Simulation summary

PBEsol run on Cs2AgAuCl6 (I4/mmm), +2.4% uniaxial strain along [001], other dimensions held finished: electron effective mass = 0.30 m_e
r2SCAN+U run on monoclinic NiSn2F6 (C2/c) finished: E_above_hull = 81 meV/atom, theoretical density = 4.74 g/cc, formation energy E_f calculated with spin–orbit coupling (SOC) = -2.294 eV atom⁻¹
r²SCAN run on TiIrGe (P-6m2), +1.5% uniaxial strain along [0001] finished: softest optical mode frequency at q = 0 (negative if unstable) = 109.5 1/cm
r²SCAN run on monoclinic Nb5Rh (P2/m) finished: lattice parameter along the a axis = 4.603 Å, cell length b = 3.270 Å, c = 7.224 Å, theoretical density = 9.139 g/cc, mean NN distance = 2.781 Å, average bond length from Rh to its 8 closest atoms = 2.803 Å
r²SCAN run on tetragonal Ni5Zn2Al (I4/mmm) finished: distance between the nearest nickel and aluminum atoms = 2.46 Å, smallest nickel–nickel separation d_min = 2.46 Å, distance between the nearest nickel and zinc atoms = 2.47 Å
r2SCAN shifted to the HSE06 gap run on tetragonal KCu2P (I4_1/amd) finished: n_o(589 nm) = 4.46, refractive index for 589 nm light polarised parallel to the c-axis = 4.19
r²SCAN run on Mg5Pt4Ga (P4/mmm) finished: mean net atomic charge of Mg from Bader analysis = 1.62 e, mean net atomic charge of Pt from Bader analysis = -1.75 e, mean net atomic charge of Ga from Bader analysis = -1.10 e
MACE-MPA-0 (machine-learned potential) run on monoclinic Ta2W2CN3 (Pm) finished: softest optical mode frequency at q = 0 (negative if unstable) = 102.0 1/cm
r²SCAN run on orthorhombic Sc5Zr5As6 (Amm2) (remark: metallic, and in good metals electrons carry most of the heat) finished: ratio of bulk modulus to shear modulus = 1.70, speed of longitudinal sound waves = 5.82 km s⁻¹, transverse acoustic velocity = 3.34 km s⁻¹, Debye sound velocity v_D = 3.71 km s⁻¹, Debye temp. = 411 K, minimal lattice thermal conductivity (k_min) = 0.96 W/mK
r2SCAN+rVV10 with HSE06 band edges run on I4/mmm Sr4P2O(110) grown on P6_3mc CdS(10-10) finished: valence-band offset (Sr4P2O minus CdS) = 1.85 eV, conduction-band offset (Sr4P2O minus CdS) = 1.56 eV
r²SCAN run on orthorhombic NaAs (P2_12_12_1), neutral arsenic vacancy (VAs), 4a site (0.15, 0.17, 0.13), As-rich conditions finished: unrelaxed formation energy E_f = 1.56 eV, variation of the total magnetic moment = 1 μB
r2SCAN+U run on orthorhombic NaFe(TeO3)2 (Pbca) finished: net magnetization = 0.0 μ_B/atom
r2SCAN+rVV10 and r2SCAN run on AgIn3Se5 (P1) (remark: signs depend on the cell's orientation) finished: piezoelectric modulus e11 = 0.04 C m⁻², piezoelectric modulus e12 = 0.12 C m⁻², piezoelectric modulus e13 = -0.14 C m⁻², piezoelectric modulus e14 = -0.13 C m⁻², piezoelectric modulus e15 = 0.03 C m⁻², piezoelectric modulus e16 = 0.02 C m⁻²
HSE06 run on Ag3MnCl7 (Cm) finished: calculated single-spin-channel band gap = 3.75 eV
r2SCAN+rVV10 run on monoclinic Fr2US3 (C2/m) finished: conduction-band effective mass along b = 8.2 m_e, electron mass parallel to the a-axis = 18 m_e
PBEsol run on LuRbO2 (R-3m) finished: softest optical mode frequency at q = 0 (negative if unstable) = -83.09 1/cm
r²SCAN run on cubic Ho4Ir7Ge6 (Im-3m) finished: V/N = 17 Å³/atom
HSE06 run on BaMgO2 (P4/mmm) finished: V/N = 17 Å³/atom
HSE06 run on zircon (ZrSiO4), pair made of an oxygen vacancy and aluminum on the silicon site (VO–AlSi) finished: pairing energy (Fermi level at the valence band maximum, energy cost of separating the pair) = 0.85 eV, pairing energy (Fermi level in the middle of the gap, energy cost of separating the pair) = 1.06 eV, pairing energy (Fermi level at the host's own trapped electron's level, energy cost of separating the pair) = -0.97 eV, pairing energy (neutral defects, energy cost of separating the pair) = 3.26 eV
r²SCAN run on orthorhombic HfCoGe (Pnma) finished: max. atomic moment = 1.01 μB, magnetization = 0.24 T, absolute spin polarisation at the Fermi level = 16 %, magnetic energy difference ΔE = E_other − E_FM (lowest-energy other order) = 7.4 meV per magnetic atom
r²SCAN run on monoclinic La3PtSn3 (C2/m) finished: plasma frequency ω_p = 1.68 eV, root-mean-square Fermi velocity = 2.47 ×10⁵ m/s, ρ_0λ product = 52.0 ×10⁻¹⁶ Ω m², lowest plasma frequency ω_p = 1.37 eV, largest principal plasma frequency = 1.83 eV, resistivity–mean free path product along the best axis = 41.4 ×10⁻¹⁶ Ω m²
r2SCAN+rVV10 run on monoclinic BaLaAgTe3 (P2_1/m) finished: E_above_hull = 24 meV/atom, cohesive energy = 4.39 eV atom⁻¹, theoretical density = 5.96 g/cc, formation energy E_f calculated with spin–orbit coupling (SOC) = -1.531 eV atom⁻¹
HSE06+SOC run on tetragonal GaMoO4F (P4/nmm), electron transport finished: S (900 K, doping 1e+18 cm⁻³) = -752 μV K⁻¹, S (900 K, doping 1e+19 cm⁻³) = -554 μV K⁻¹, S (900 K, doping 1e+20 cm⁻³) = -356 μV K⁻¹, S (900 K, doping 1e+21 cm⁻³) = -164 μV K⁻¹
PBEsol run on orthorhombic Mn2B3 (Cmcm), FM state finished: lattice parameter along the a axis = 2.898 Å, cell length b = 17.78 Å, c = 2.945 Å, theoretical density = 6.229 g/cc, mean NN distance = 1.896 Å
r2SCAN with HSE06 band edges run on MgSiO3 ilmenite, silicon-on-magnesium antisite defect (SiMg) finished: charge-state transition level (-/2-) referenced to the VBM = 7.84 eV, charge-state transition level (-/2-) under the CBM = 0.29 eV
r2SCAN+U run on orthorhombic CaU(PO4)2 (Pnma) finished: E_above_hull = 0.0 meV/atom, theoretical density = 5.19 g/cc
r2SCAN+SOC run on tetragonal ordered HgTe0.25Se0.5S0.25 (I-42m), hole carriers (remark: The undoped crystal's own electrons and holes change the coefficient by 10 μV/K or more up to 10¹⁹ per cm³ at 300 K, up to 10²⁰ at 600 K and up to 10²⁰ at 900 K, and the second set's often at heavier doping and lower temperature too. Those values, of which some even have their sign reversed, hang on the gap, and on giving electrons and holes the same relaxation time. r2SCAN usually makes a gap too narrow. HSE06 gives these bands a gap of 0.03 eV) finished: peak thermoelectric power factor per relaxation time at room temperature for a thermopower magnitude of 100 μV/K or more = 5.4 ×10¹⁰ W/(m K² s), peak thermoelectric power factor per relaxation time at 600 K for a thermopower magnitude of 100 μV/K or more = 24 ×10¹⁰ W/(m K² s)
r2SCAN+U run on triclinic MgCrV(PO4)2F2 (P-1) finished: second-order elastic constant C24 = 6.1 GPa, second-order elastic constant C25 = -24.4 GPa, second-order elastic constant C26 = -22.9 GPa, second-order elastic constant C34 = 1.3 GPa, second-order elastic constant C35 = -0.8 GPa, second-order elastic constant C36 = -4.3 GPa
HSE06 run on LaTaO4 (Cmc21), (110) surface, ending in O over La, from the bulk band edges finished: surface ionisation energy = 6.7 eV
HSE06 run on hexagonal GaN, pair made of a hydrogen interstitial defect and a gallium vacancy (H_i–V_Ga) (remark: another spin is within 0.1 eV) finished: total spin moment for q = +1 = 1 μB, total spin moment for q = 0 = 2 μB
r²SCAN run on monoclinic ordered AgAlSe1.5S0.5 (C2) finished: highest e_31,f under substrate clamping = 0.40 C m⁻², largest piezoelectric energy harvesting (PEH) figure of merit = 2.1 GPa
r²SCAN run on hexagonal BaMgAg (P-62m) finished: mean net atomic charge of Ba from Bader analysis = 1.10 e, mean net atomic charge of Mg from Bader analysis = 0.74 e, mean net atomic charge of Ag from Bader analysis = -1.83 e